Simulation summary

## Sr₈AgN₄ (#166)
r2SCAN+rVV10 results
unit cell volume (hexagonal axes): 1110 Å³
number of formula units Z: 3

## Zr$_{5}$AsP (Cc)
r2SCAN results
unit cell volume (Z = 4): 566.2 Å³

## La$_{3}$O$_{4}$F (Cmcm)
r2SCAN results
cell volume V: 566.7 Å³
number of atoms in the cell: 32
volume per atom: 17.71 Å³

## W$_{2}$NiC$_{2}$ (I4/mmm)
r2SCAN results
volume of the unit cell (10 atoms): 108.6 Å³

## ZrSn$_{2}$S$_{2}$Se$_{4}$ (Cm)
HSE06+D3 results
conventional cell volume (18 atoms): 463.3 Å³

## NaAlP (C2/m)
r2SCAN results
conventional cell volume (Z = 4): 258.6 Å³

## Ag$_{2}$CuPS$_{4}$ (Aem2)
PBEsol results
volume of the conventional unit cell: 616.0 Å³
number of atoms in the cell: 32

## CsLiWO4 (C2221)
r2SCAN results
cell volume V: 588.0 Å³
number of atoms in the cell: 28

## IrAgNi2Al4 (R-3m)
HSE06 results
conventional cell volume (hexagonal axes): 319.3 Å³
number of formula units Z: 3

## Ta$_{5}$Os (C2/m)
r2SCAN results
conventional cell volume: 206.3 Å³
number of formula units Z: 2

## TaW$_{2}$C$_{3}$ (P-6m2)
PET-OMat-S (machine-learned potential) results
unit cell volume (6 atoms): 65.30 Å³

## MgZn$_{2}$SeTe$_{2}$ (P3m1)
TPSSh results
cell volume (Z = 1): 168.7 Å³

## HoRh2 (Fd-3m)
SCAN results
cell volume (24 atoms): 408.5 Å³
volume per atom: 17.02 Å³

## Cs$_{2}$Pa$_{2}$PuTe$_{6}$ (C2/m)
r2SCAN+rVV10 results
volume of the unit cell (Z = 2): 958.3 Å³

## KMoAsCl$_{2}$ (P-6m2)
PET-OMat-S (machine-learned potential) results
volume of the unit cell (Z = 1): 136.7 Å³

## Li$_{2}$VO$_{3}$ (C2/m)
r2SCAN results
cell volume V: 203.8 Å³
number of formula units Z: 4

## Ba2Pd6AgSb (C2/m)
r2SCAN results
unit-cell volume: 466.4 Å³
number of formula units Z: 2

## Sr2RhSn (Amm2)
r2SCAN results
unit cell volume: 248.9 Å³
number of formula units Z: 2

## Zr$_{3}$TaTe$_{8}$ (R-3m)
rVV10 results
unit-cell volume (hexagonal axes): 1128 Å³
number of formula units Z: 3

## WMoC2S2 (Cm)
LDA results
unit cell volume: 142.8 Å³
number of atoms in the cell: 12
volume per atom: 11.90 Å³

## SrSe (R3m)
rSCAN results
unit cell volume (hexagonal axes, Z = 6): 373.4 Å³

## Sr₂HfBiO₆ (#14)
MACE-MPA-0 (machine-learned potential) results
unit-cell volume: 299.0 Å³
number of atoms in the cell: 20
volume per atom: 14.95 Å³

## LiMgPS$_{4}$ (I-4)
PBEsol results
volume of the conventional unit cell (14 atoms): 312.5 Å³

## TaVMo$_{2}$B$_{4}$ (Amm2)
r2SCAN results
conventional cell volume (16 atoms): 163.7 Å³